Calculated properties

compound, symmetry, method, result
CdZnTeSe, Cc, r2SCAN+rVV10, formation energy relative to the convex hull 35 meV per atom; cohesive energy (E_coh) 2.69 eV per atom; D_calc 5.69 g/cm³; ΔH_f (incl. SOC) -0.632 eV per atom
KBPO4F, #9, r²SCAN, enthalpy of formation -2.67 eV per atom